DFT results

Formula & Symmetry & Theory & Remark & Result \\
\hline
tetragonal V$_{4}$CoP & No. 124 & GGA-PBE & - & net magnetic moment per formula unit 0.00 μB \\
Heusler Pd2TiAl & Fm-3m & r²SCAN & - & net magnetic moment per formula unit 0.00 μB \\
FeCoPd4Ni10 & C2/m & r²SCAN & another spin order may be lower & net moment 13.28 μB per formula unit \\
tetragonal Ti$_{2}$Fe$_{2}$Ir$_{2}$InGa & No. 115 & r²SCAN & - & magnetic moment 0.00 μB per formula unit \\